First-principles data

1. NiAgBaF6 [C2, monoclinic]: DFT (r2SCAN) largest local spin magnetic moment μ_spin 1.356 μB
2. Al2GaInO6 [C2/c, monoclinic], at 600 K: DFT (r2SCAN) 3rd-order/2nd-order force ratio in percent for thermal displacements with classical statistics 20, percentage of the inverse lifetime of heat-carrying phonons due to four-phonon collisions 12, tunnelling contribution as a percentage of thermal conductivity 23
3. InAgBa4 [P4/mmm, tetragonal]: DFT (r2SCAN) magnetization 0.044 T, spin polarization at EF -28 %
4. CaPd2In2 [P21/m]: DFT (r2SCAN) imaginary part of the dielectric constant due to interband transitions at 0.5 eV 60, imaginary part of the dielectric constant due to interband transitions at 0.75 eV 35, imaginary part of the dielectric constant due to interband transitions at 1 eV 21, imaginary part of the dielectric constant due to interband transitions at 1.25 eV 20, imaginary part of the dielectric constant due to interband transitions at 1.5 eV 18, imaginary part of the dielectric constant due to interband transitions at 2 eV 12